| compound | space group | functional | result |
|---|---|---|---|
| orthorhombic AlLa8MgNi2 | Imm2 | r²SCAN | magnetization 0.033 T; spin polarisation P(EF) 11 % |
| monoclinic Ce2LaP4Y | P2/m | r²SCAN | magnetization 0.097 T; spin polarisation P(EF) 83 % |
| triclinic Br8Hg2KMn | P-1 | r²SCAN+U+rVV10 | magnetization 0.13 T |
| orthorhombic GeLa3 | Pnma | r²SCAN | magnetization 0.089 T; spin polarisation P(EF) 20 % |
| orthorhombic MoO3Y | Pnma | r²SCAN+U | magnetization 0.00 T; ferromagnetic stabilization energy relative to the lowest competing magnetic order -59 meV per magnetic atom |
| purpurite (manganic phosphate) | - | r²SCAN+U | magnetization 0.70 T |
| cubic OSc6Sn2 | Fm-3m | r²SCAN | magnetization 0.29 T; spin polarisation P(EF) -24 % |
| Na3Cr2US6 | C2/m | r²SCAN | magnetization 0.44 T; spin polarisation P(EF) 100 % |
| triclinic Mn3O5 | P-1 | r²SCAN+U | magnetization 1.55 T; spin polarisation P(EF) 100 % |
| In4CrBr7 | C2/m | r²SCAN+U+rVV10 | magnetization 0.11 T; spin polarisation P(EF) 16 % |
| triclinic Cu3F10Fr2Ni | P-1 | r²SCAN+U | magnetization 0.046 T |
| triclinic F12Rb6Tc | P-1 | r²SCAN | magnetization 0.074 T; spin polarisation P(EF) -45 % |
| triclinic CoO24P6V3 | P1 | r²SCAN+U | magnetization 0.11 T |
| orthorhombic Ca2Mg | Cmcm | r²SCAN | magnetization 0.017 T; spin polarisation P(EF) 14 % |
| orthorhombic FeMg14Y | Amm2 | r²SCAN | magnetization 0.079 T; spin polarisation P(EF) -6 % |
| monoclinic CuO7V2Zn | C2 | r²SCAN | magnetization 0.080 T |
| monoclinic BaFeO6Po | C2 | r²SCAN+U | magnetization 0.33 T |
| rhombohedral F6SiV | R-3 | r²SCAN+U | magnetization 0.38 T |
| trigonal Cl9Cs3NaSc2 | P-3m1 | r²SCAN+rVV10 | magnetization 0.028 T; spin polarisation P(EF) 100 % |
| YNi9In2 | R-3m | r²SCAN | magnetization 0.22 T; spin polarisation P(EF) -59 % |
| rhombohedral Ba3Te2 | R-3m | r²SCAN+rVV10 | magnetization 0.002 T; spin polarisation P(EF) 6 % |
| tetragonal Ni5S4 | I-42m | r²SCAN | magnetization 0.11 T; spin polarisation P(EF) 4 % |
| monoclinic EuO7Si2Y | C2 | r²SCAN | magnetization 0.48 T |
| Ca2CrVO7 | Cm | r²SCAN+U | magnetization 0.072 T |